First-principles data

1. ZrHf4C5 (R-3m, #166): PET-OMAD-S (machine-learned potential) unit cell volume (hexagonal axes) 370.3 Å³, number of formula units Z 3
2. NiPtW2 (Pmm2, #25): r2SCAN+rVV10 volume of the unit cell (4 atoms) 56.63 Å³, volume per atom 14.16 Å³